Calculated properties

According to PET-MAD-S 1.6 (machine-learned potential), YH$_2$F [P4/mmm] has a unit cell volume (4 atoms) of 78.53 Å³ and a volume per atom of 19.63 Å³.
According to PET-OMAD-S (machine-learned potential), Nb3Cu [Pm-3n] has a unit-cell volume (8 atoms) of 129.3 Å³.
According to DFT (LDA), CuPt-ordered InGaP$_2$ [R3m] has a conventional cell volume (hexagonal axes) of 269.2 Å³ and a number of formula units Z of 3.
According to PET-OMAD-S (machine-learned potential), KNaAg$_2$C$_4$N$_4$ [P2/m] has a volume of the unit cell of 242.1 Å³, a number of formula units Z of 1 and a volume per atom of 20.18 Å³.